Calculated properties

Within optB88-vdW, In₂PSb [P4̄m2, tetragonal] (remark: doubtful: it includes the strain energy of another functional's geometry) is found to have an enthalpy of formation of 0.13 eV per atom.
Within r²SCAN+rVV10, Rb5UTe5 [C2/m] is found to have an enthalpy of formation of -1.08 eV per atom.
Cs₂Ba₃P₄O₁₄ [P2₁2₁2₁, orthorhombic] was studied in RPBE, where its enthalpy of formation equals -2.48 eV per atom.
HfMnB3 [Cmcm] was studied in DFT (r2SCAN), where its enthalpy of formation equals -0.75 eV per atom.
CdMg₄S₅ [R3m, rhombohedral] was studied in hybrid DFT (HSE06), where its enthalpy of formation equals -1.41 eV per atom.
BaCuSe₂O₆ [P2₁/c, monoclinic] was studied in DFT (r2SCAN), where its enthalpy of formation equals -1.44 eV per atom.
Within MACE-MPA-0 (machine-learned potential), Tl₂IrPO₈ [Cmmm, orthorhombic] is found to have an enthalpy of formation of -1.05 eV per atom.
Within DFT-PBEsol, NbAg₂LiSe₄ [P4̄2m, tetragonal] is found to have an enthalpy of formation of -0.58 eV per atom.
MoN₂F₄ [P1̄, triclinic] was studied in r²SCAN+U+rVV10, where its enthalpy of formation equals -1.85 eV per atom.
Within DFT (r2SCAN), YCo2Zn10 [Fmmm] is found to have an enthalpy of formation of -0.19 eV per atom.
Within HSEsol, TiPo₃O₈ [Ia3̄, cubic] is found to have an enthalpy of formation of -1.56 eV per atom.
Within hybrid DFT (HSE06), BiTlS₂ [P2₁/c, monoclinic] is found to have an enthalpy of formation of -0.36 eV per atom.
Ga₂Ir₂Ba [Fddd, orthorhombic] was studied in DFT (r2SCAN), where its enthalpy of formation equals -0.65 eV per atom.
Co₄AsP₃ [Pm, monoclinic] was studied in DFT (r2SCAN), where its enthalpy of formation equals -0.41 eV per atom.
Within r²SCAN+rVV10, MnBiSe₃ [P2₁/m, monoclinic] is found to have an enthalpy of formation of -0.55 eV per atom.
NbSc₂KO₆ [R3, rhombohedral] was studied in MACE-MPA-0 (machine-learned potential), where its enthalpy of formation equals -3.06 eV per atom.
C6H5F4NO3S [P21/c] was studied in r²SCAN+rVV10, where its enthalpy of formation equals -0.66 eV per atom.
B3PSb2 [P3m1] was studied in DFT (LDA), where its enthalpy of formation equals 0.22 eV per atom.
Within r²SCAN+rVV10, Tl₅LaPo₄ [C2/m, monoclinic] is found to have an enthalpy of formation of -0.54 eV per atom.
BiLaSr₂O₆ [R3̄, rhombohedral] was studied in DFT (r2SCAN), where its enthalpy of formation equals -2.58 eV per atom.
Ga₁₂Rh₆La [R3̄m, rhombohedral] was studied in DFT (r2SCAN), where its enthalpy of formation equals -0.61 eV per atom.
IrDyGe₂ [Immm, orthorhombic] was studied in r²SCAN+rVV10, where its enthalpy of formation equals -0.90 eV per atom.
Ba₂N₆BrCl [Pm, monoclinic] was studied in mBEEF, where its enthalpy of formation equals -1.04 eV per atom.
C₁₀H₉N₃ [P1̄, triclinic] was studied in r²SCAN+rVV10, where its enthalpy of formation equals 0.06 eV per atom.
HfZr₂SiO₈ [I4̄, tetragonal] was studied in DFT (r2SCAN), where its enthalpy of formation equals -3.62 eV per atom.
Within MACE-MPA-0 (machine-learned potential), HfZrMoIr [F-43m] is found to have an enthalpy of formation of -0.56 eV per atom.
Ga₂CoO₄ [Imma, orthorhombic] was studied in DFT-PBE, where its enthalpy of formation equals -1.47 eV per atom.
Within r²SCAN+rVV10, Ir₂Pd₂S₅ [P1, triclinic] is found to have an enthalpy of formation of -0.38 eV per atom.
Hf4ReOs3 [Im-3m] was studied in BEEF-vdW, where its enthalpy of formation equals -0.61 eV per atom.
PtRuV₂ [Pmmm, orthorhombic] ((3,3) superlattice) was studied in SevenNet-l3i5 (machine-learned potential), where its enthalpy of formation equals -0.35 eV per atom.
Rh₃Ru [Pm3̄m, cubic] was studied in DFT (r2SCAN), where its enthalpy of formation equals 0.04 eV per atom.
RuV₂Ta [F4̄3m, cubic] was studied in RPA@r²SCAN, where its enthalpy of formation equals -0.26 eV per atom.